First-principles data

NaLa2AlS5 [Cmc21] was studied in r2SCAN meta-GGA, where its absolute value of eQV_zz/h at the aluminum nucleus equals 1.49 MHz and its highest nuclear quadrupole resonance frequency of aluminum equals 0.446 MHz.
Substitutional Rh on the Nb site in NbIr [#123] (Rh doping level: 6.25%) was studied in DFT (PBEsol), where its DOS within ~0.4 eV of EF equals 0.771 states/eV per atom.
Within r2SCAN meta-GGA, substitutional Br on the S site (next to 4 Zn) in MgZn2S3 [#157] (sublattice concentration 1/18) is found to have a substitutional energy of 2.3 eV.
a (100)-oriented MgIr2O6 surface [#136] was studied in r2SCAN meta-GGA, where its work function equals 6.2 eV.
Sc2MnAuC [#123] (under 4 GPa pressure) was studied in DFT (PBEsol) (remark: not the ground state; without LO-TO splitting), where its highest optical phonon frequency at Γ equals 807 cm-1.
Within r²SCAN + SOC, arsenopyrite-type RhSb2 (remark: The undoped crystal's own electrons and holes change the coefficient by 10 μV/K or more up to 10¹⁹ per cm³ at 300 K, up to 10²⁰ at 600 K and up to 10²⁰ at 900 K, and the second set's often at heavier doping and lower temperature too. Those values, of which some even have their sign reversed, hang on the gap, and on giving electrons and holes the same relaxation time. HSE06 gives these bands a gap of 0.14 eV) is found to have a S (undoped, third-best conducting axis, 300 K) of -58 uV/K, a S (undoped, third-best conducting axis, 600 K) of 58 uV/K and a S (undoped, third-best conducting axis, 900 K) of 60 uV/K.
Within r2SCAN meta-GGA, Zr5InPb3 [#193] is found to have a dNN(Zr–In) of 2.90 Å, a Zr–Zr nearest-neighbor distance of 3.00 Å and a dNN(Zr–Pb) of 3.01 Å.
ZrS2 [#186] ((0001) in-plane biaxial strain of +1%) was studied in r²SCAN+rVV10, where its atomic volume equals 23 Å³ per atom.